Computed values

When L21-Ni2TiAl is calculated with r2SCAN meta-GGA, the ε2 at 0.5 eV excluding the intraband (Drude) term is 35, the ε2 at 0.75 eV excluding the intraband (Drude) term is 45, the ε2 at 1 eV excluding the intraband (Drude) term is 22, the ε2 at 1.25 eV excluding the intraband (Drude) term is 12, the ε2 at 1.5 eV excluding the intraband (Drude) term is 9.1 and the ε2 at 2 eV excluding the intraband (Drude) term is 15. When Nb6VAl [Cmmm, no. 65] is calculated with r2SCAN meta-GGA, the ε2 at 0.5 eV excluding the intraband (Drude) term is 119, the ε2 at 0.75 eV excluding the intraband (Drude) term is 69, the ε2 at 1 eV excluding the intraband (Drude) term is 57, the ε2 at 1.25 eV excluding the intraband (Drude) term is 52, the ε2 at 1.5 eV excluding the intraband (Drude) term is 41 and the ε2 at 2 eV excluding the intraband (Drude) term is 26. We ran r2SCAN+rVV10 with HSE06 band edges on an As-on-S antisite in orpiment (As2S3) (site multiplicity 4, Wyckoff letter e, coordinates 0.06 0.71 0.12) (remark: further charges may be stable) and found that its number of unpaired spins in charge state +3 is 0.00, its number of unpaired spins in charge state +1 is 0.00, its number of unpaired spins in charge state 0 is 1 and its number of unpaired spins in charge state -1 is 0.00. We ran HSE06 hybrid DFT on Nb4MnRuIr6 [C2/m, no. 12] (remark: doubtful: it includes the strain energy of another functional's geometry) and found that its formation enthalpy is -0.62 eV atom⁻¹.